Computed values

| compound | space group | functional | result |
|---|---|---|---|
| trigonal Ge₃TeSe₂ | #156 | r2SCAN+rVV10 | mean force-constant self-term for Ge 66 N/m; mean force-constant self-term for Te 96 N/m; mean force-constant self-term for Se 69 N/m |
| SbS2 | C2/m | r2SCAN+rVV10 | mean force-constant self-term for Sb 115 N/m; mean force-constant self-term for S 119 N/m |
| LaFe4P12 | Im-3 | DFT-r2SCAN | mean force-constant self-term for La 125 N/m; mean force-constant self-term for Fe 289 N/m; mean force-constant self-term for P 198 N/m |
| Mg2C | Fm-3m | DFT-r2SCAN | mean force-constant self-term for Mg 141 N/m; mean force-constant self-term for C 145 N/m |
| orthorhombic Fe₂Rb₃S₄ | #62 | r2SCAN+rVV10 | mean force-constant self-term for Rb 35 N/m; mean force-constant self-term for Fe 159 N/m; mean force-constant self-term for S 106 N/m |
| ZnNi2O4 | I41/a | r2SCAN+U | mean force-constant self-term for Zn 165 N/m; mean force-constant self-term for Ni 401 N/m; mean force-constant self-term for O 225 N/m |
| tetragonal Zn₂SiO₄ | #121 | DFT-r2SCAN | mean force-constant self-term for Zn 178 N/m; mean force-constant self-term for Si 742 N/m; mean force-constant self-term for O 304 N/m |
| tetragonal In₂BaTe₄ | #125 | r2SCAN+rVV10 | mean force-constant self-term for Ba 48 N/m; mean force-constant self-term for In 114 N/m; mean force-constant self-term for Te 83 N/m |
| monoclinic SnPtS₄ | #12 | r2SCAN+rVV10 | mean force-constant self-term for Pt 355 N/m; mean force-constant self-term for Sn 194 N/m; mean force-constant self-term for S 154 N/m |
| monoclinic ZrS₂ | #11 | DFT-r2SCAN | mean force-constant self-term for Zr 185 N/m; mean force-constant self-term for S 133 N/m |
| hexagonal Fe₆MgGe₆ | #191 | DFT-r2SCAN | mean force-constant self-term for Mg 57 N/m; mean force-constant self-term for Fe 160 N/m; mean force-constant self-term for Ge 131 N/m |
| orthorhombic V₄Y₃GdO₁₆ | #21 | DFT-r2SCAN | mean force-constant self-term for Gd 215 N/m; mean force-constant self-term for Y 203 N/m; mean force-constant self-term for V 819 N/m; mean force-constant self-term for O 244 N/m |
| monoclinic Ni₂Ba₂ClF₇ | #11 | r2SCAN+U | mean force-constant self-term for Ba 97 N/m; mean force-constant self-term for Ni 226 N/m; mean force-constant self-term for Cl 65 N/m; mean force-constant self-term for F 96 N/m |
| Mg2MoO4(SeO3) | P21 | DFT-r2SCAN | mean force-constant self-term for Mg 155 N/m; mean force-constant self-term for Mo 989 N/m; mean force-constant self-term for Se 556 N/m; mean force-constant self-term for O 262 N/m |
| hexagonal BaBr₂ | - | r2SCAN+rVV10 | mean force-constant self-term for Ba 62 N/m; mean force-constant self-term for Br 45 N/m |
| EuTl2 | P63/mmc | DFT-r2SCAN | mean force-constant self-term for Eu 48 N/m; mean force-constant self-term for Tl 68 N/m |
| Zn2MnO4 | P4322 | r2SCAN+U | mean force-constant self-term for Zn 159 N/m; mean force-constant self-term for Mn 457 N/m; mean force-constant self-term for O 220 N/m |
| monoclinic C₁₂H₁₄CuN₄O₅ | #5 | r2SCAN+rVV10 | mean force-constant self-term for Cu 211 N/m; mean force-constant self-term for C 823 N/m; mean force-constant self-term for O 449 N/m; mean force-constant self-term for N 751 N/m; mean force-constant self-term for H 245 N/m |
| β-Li3TaO4 | C2/c | DFT-r2SCAN | mean force-constant self-term for Li 55 N/m; mean force-constant self-term for Ta 604 N/m; mean force-constant self-term for O 223 N/m |
| rhombohedral CrAl₃Mg₂S₈ | #166 | DFT-r2SCAN | mean force-constant self-term for Mg 121 N/m; mean force-constant self-term for Al 137 N/m; mean force-constant self-term for Cr 195 N/m; mean force-constant self-term for S 150 N/m |
| 3R-MoTe₂ | - | r2SCAN+rVV10 | mean force-constant self-term for Mo 271 N/m; mean force-constant self-term for Te 161 N/m |
| monoclinic RbAgN₂O₆ | #14 | DFT-r2SCAN | mean force-constant self-term for Rb 36 N/m; mean force-constant self-term for Ag 51 N/m; mean force-constant self-term for N 911 N/m; mean force-constant self-term for O 365 N/m |
| orthorhombic TlGeI₃ | #62 | r2SCAN+rVV10 | mean force-constant self-term for Tl 16 N/m; mean force-constant self-term for Ge 49 N/m; mean force-constant self-term for I 41 N/m |
| MgIr3Si7 | R-3c | DFT-r2SCAN | mean force-constant self-term for Mg 39 N/m; mean force-constant self-term for Ir 288 N/m; mean force-constant self-term for Si 173 N/m |
| chalcopyrite MgSiAs₂ | - | DFT-r2SCAN | mean force-constant self-term for Mg 93 N/m; mean force-constant self-term for Si 208 N/m; mean force-constant self-term for As 164 N/m |
| tetragonal MnCs₃H₅ | #140 | DFT-r2SCAN | mean force-constant self-term for Cs 23 N/m; mean force-constant self-term for Mn 150 N/m; mean force-constant self-term for H 39 N/m |
| PtGeS | Pca21 | DFT-r2SCAN | mean force-constant self-term for Pt 266 N/m; mean force-constant self-term for Ge 217 N/m; mean force-constant self-term for S 186 N/m |
| orthorhombic C₅H₉N₂O₈Tm | #20 | r2SCAN+rVV10 | mean force-constant self-term for N 899 N/m; mean force-constant self-term for H 235 N/m; mean force-constant self-term for Tm 257 N/m; mean force-constant self-term for C 939 N/m; mean force-constant self-term for O 434 N/m |
| tetragonal GaCo₂V₂Sb | #122 | DFT-r2SCAN | mean force-constant self-term for V 182 N/m; mean force-constant self-term for Co 220 N/m; mean force-constant self-term for Ga 163 N/m; mean force-constant self-term for Sb 250 N/m |
| monoclinic MgCl₂O₈ | #14 | DFT-r2SCAN | mean force-constant self-term for Mg 139 N/m; mean force-constant self-term for Cl 1376 N/m; mean force-constant self-term for O 370 N/m |
| cubic In₃La | #221 | DFT-r2SCAN | mean force-constant self-term for La 113 N/m; mean force-constant self-term for In 51 N/m |
| ZnSiN2 | I-42d | DFT-r2SCAN | mean force-constant self-term for Zn 169 N/m; mean force-constant self-term for Si 551 N/m; mean force-constant self-term for N 380 N/m |